NbPt (No. 123) / HISS / Θ_D (elastic) 410.3 K
Li2Ti3O6 (Fddd) / r²SCAN / cell volume per atom 9.4 Å3/atom
CuInSiTe4 (No. 82) / MACE-MPA-0 (machine-learned potential) / bulk modulus B 28 GPa
KScGeS4 (No. 11) / r2SCAN+rVV10 / splitting of the top two valence bands 0.34 eV
SrGaGe2 (P-3m1), (10-11) surface / r2SCAN+rVV10 / E_surf 0.75 J m⁻²
La4Ag3Zn (P4/mmm), at 2 GPa / r²SCAN (remark: without LO-TO splitting) / highest-frequency Γ mode without LO–TO splitting 124 cm⁻¹
a-ZrSiO4, nitrogen substitutional on oxygen (N_O), mean over sites / HSE (remark: this method failed its lab check; a learned potential made the glass) / Anderson effective correlation energy U for the 0 charge state 0.20 eV
BaMg9Ga3 (No. 12) / r²SCAN / C_abs/V of a small sphere in water (400–700 nm) 11 μm²/μm³ / C_abs/V of a small sphere in water (700–1350 nm) 2.5 μm²/μm³
LiGaSi2O6 (C2/c), (110) surface / HSE06, as a correction to r2SCAN / surface HSE06 electron affinity 2.78 eV / surface ionisation energy (IE) of the most stable crystal face calculated with HSE06 9.26 eV
BeCdSi2P4 (I-4), (100) surface, ending in 2 P over BeCdSi2 / r²SCAN / occupied surface-state energy referenced to the valence band top 0.32 eV / direction-averaged surface stress (tensile positive) 1.4 N/m
RbCoAlCl6 (C2) / r2SCAN+U+rVV10 / energy above the ground-state hull 60 meV per atom / calculated density 2.64 g/cm^3
sphalerite-type CdTe, interstitial copper atom (Cu_i), in the growth that favours it most / r2SCAN+rVV10 with HSE06 band edges / formation energy ΔE_f with the Fermi level at the center of the bandgap 1.01 eV